P63/mmc Nb2AlC(0001) on P-3m1 Ge2As2Te5(0001) / r²SCAN+rVV10 with HSE06 band edges (remark: this method failed a lab check: a barrier's change between two metals on one substrate) / electron injection barrier 0.0504 eV / hole injection barrier 0.401 eV